Formula  Symmetry  Method  Result
MgCdO2  Pmmn  r2SCAN  unit cell volume (8 atoms) 90.07 Å³
hexagonal Ti₃CrMo₂N₆  P6̄, hexagonal  PBEsol  conventional cell volume (Z = 1) 119.8 Å³; volume per atom 9.980 Å³
triclinic C₂₈H₃₆N₁₂  P1̄, triclinic  r2SCAN+rVV10  unit cell volume (76 atoms) 668.8 Å³
tetragonal RhNi₃  I4/mmm, tetragonal  SevenNet-l3i5 (machine-learned potential)  conventional cell volume 94.69 Å³; number of formula units Z 2